First-principles data

With r2SCANh, we obtain for KV<sub>4</sub>O<sub>10</sub> in Cmcm a cell volume of 788.4 Å³ and a number of atoms in the cell of 60.

Calculations on CuAl<sub>5</sub>O<sub>8</sub> in Pmna with rigid-ion Morse (force field) yield a cell volume of 236.4 Å³ and a number of formula units Z of 2.

With PET-OMat-S (machine-learned potential), we obtain for Al<sub>4</sub>P<sub>3</sub>As in Cm a cell volume of 344.1 Å³ and a number of formula units Z of 2.

Calculations on TaNbO<sub>5</sub> in P2/m with PBEsol yield a cell volume (14 atoms) of 192.7 Å³ and a volume per atom of 13.77 Å³.

With r2SCAN+rVV10, we obtain for Pt<sub>3</sub>SnBi<sub>5</sub> in P2/m a cell volume of 464.9 Å³ and a number of formula units Z of 2.

Calculations on Ti<sub>2</sub>TaRu<sub>3</sub> in Cmmm with PBEsol yield a cell volume of 349.9 Å³ and a number of atoms in the cell of 24.

With r2SCAN, we obtain for Sc4TaC4Br in R-3m a cell volume (hexagonal axes, 30 atoms) of 418.2 Å³ and a volume per atom of 13.94 Å³.

Calculations on CuRu<sub>3</sub>Al<sub>2</sub> in P-3m1 with PW91 yield a cell volume (Z = 1) of 80.51 Å³.

Calculations on ordered Ga<sub>0.5</sub>Al<sub>0.5</sub>P<sub>0.5</sub>As<sub>0.5</sub> in P3m1 with r2SCAN yield a cell volume (4 atoms) of 86.25 Å³.

Calculations on Ca<sub>2</sub>MgSbAs in Cmc2<sub>1</sub> with PET-OMAD-S (machine-learned potential) yield a cell volume of 526.6 Å³ and a number of atoms in the cell of 20.

With r2SCAN, we obtain for Y<sub>2</sub>Sc<sub>3</sub>Al<sub>2</sub>InN<sub>8</sub> in Pmm2 a cell volume of 187.2 Å³ and a number of formula units Z of 1.

Calculations on TlY<sub>2</sub>CuS<sub>4</sub> in Cmcm with PBEsol yield a cell volume of 705.1 Å³ and a number of formula units Z of 4.